{"compound": "Co16Ge8PbTi7", "space_group": "No. 225", "method": "r2SCAN", "total magnetic moment [μB per formula unit]": 16.0}
{"compound": "CoNiSi", "space_group": "Amm2", "method": "LDA", "total magnetic moment [μB per formula unit]": 0.22}
{"compound": "CeClTe", "space_group": "No. 129", "method": "rMS-RPBEl", "remark": "other calculations of this phase find no net moment", "total magnetic moment [μB per formula unit]": 1.00}
{"compound": "Ni4Ti", "space_group": "No. 166", "method": "PBEsol", "remark": "another spin order may be lower", "total magnetic moment [μB per formula unit]": 1.20}
{"compound": "lithium nickel dioxide", "space_group": "No. 123", "method": "PBE", "total magnetic moment [μB per formula unit]": 0.39}
{"compound": "MoReSe4", "space_group": "No. 187", "method": "r2SCAN", "remark": "doubtful; another spin order may be lower", "total magnetic moment [μB per formula unit]": 1.00}
{"compound": "rubidium ferrite", "space_group": "No. 19", "method": "r2SCAN+U", "total magnetic moment [μB per formula unit]": 0.00}
{"compound": "CrB-type CoY", "space_group": "No. 63", "method": "optB86b-vdW", "remark": "other calculations of this phase find no net moment", "total magnetic moment [μB per formula unit]": 0.56}
{"compound": "Se2Te4V3", "space_group": "No. 156", "method": "PBEsol+SOC", "remark": "other calculations of this phase find no net moment", "total magnetic moment [μB per formula unit]": 2.58}
{"compound": "GaO2Pd", "space_group": "No. 166", "method": "r2SCAN+rVV10", "total magnetic moment [μB per formula unit]": 0.00}
{"compound": "beta-lithium beryllium silicate", "method": "HSE06", "total magnetic moment [μB per formula unit]": 0.00}
{"compound": "KTl2NpF8", "space_group": "I-4m2", "method": "r2SCAN+U", "total magnetic moment [μB per formula unit]": 2.00}
{"compound": "Hg2MoO8Te2", "space_group": "No. 2", "method": "r2SCAN", "total magnetic moment [μB per formula unit]": 0.00}
{"compound": "Ca2GePt2", "space_group": "No. 71", "method": "PBE", "total magnetic moment [μB per formula unit]": 0.00}
{"compound": "IrNi2Si4V2", "space_group": "No. 156", "method": "PBEsol", "remark": "another spin order may be lower", "total magnetic moment [μB per formula unit]": 1.51}
{"compound": "S4VZr", "space_group": "No. 7", "method": "r2SCAN+SOC", "remark": "another spin order may be lower", "total magnetic moment [μB per formula unit]": 1.00}